DFT results

r²SCAN gives rhombohedral MgPt3(SO4)6 [R3] (at 300 K) a frequency below which heat is carried (50%) of 36 cm-1.
r²SCAN predicts that cubic ordered In0.25Ga0.75N [P-43m] (at 300 K) has a frequency below which heat is carried (50%) of 97 cm-1 and a frequency below which heat is carried (90%) of 199 cm-1.
r²SCAN predicts that orthorhombic Ga5P3Se3 [Pmm2] (at 600 K) has a frequency below which heat is carried (50%) of 49 cm-1 and a frequency below which heat is carried (90%) of 115 cm-1.
r²SCAN gives NaGaCr2O8 [C2/m] (at 300 K) a frequency below which heat is carried (50%) of 66 cm-1 and a frequency below which heat is carried (90%) of 238 cm-1.
r²SCAN gives tetragonal Y3C4 [P4/mnc] (at 600 K) a frequency below which heat is carried (50%) of 61 cm-1 and a frequency below which heat is carried (90%) of 167 cm-1.
r²SCAN gives triclinic NaPO3 [P-1] (at 300 K) a frequency below which heat is carried (50%) of 67 cm-1 and a frequency below which heat is carried (90%) of 555 cm-1.
r2SCAN+rVV10 gives monoclinic Ba6Te5Se [C2/m] (at 300 K) a frequency below which heat is carried (50%) of 43 cm-1 and a frequency below which heat is carried (90%) of 79 cm-1.
r²SCAN gives monoclinic LuCu2O4 [C2/c] (at 600 K) a frequency below which heat is carried (50%) of 62 cm-1 and a frequency below which heat is carried (90%) of 187 cm-1.